[PBEsol] Sr-Cu-Al compound Sr2CuAl (R3m, No. 160), using the Sr2PtAl cell parameters: lowest optical phonon at the zone centre (negative if imaginary) = 68.56 cm⁻¹